First-principles data

Calculations on Ti3MoN5 [Pmma, no. 51] with r2SCAN yield a cell volume of 369.4 Å³ and a number of atoms in the cell of 36.

Calculations on CaIrSn [Pnma, no. 62] with r2SCAN+rVV10 yield a cell volume (Z = 4) of 257.6 Å³.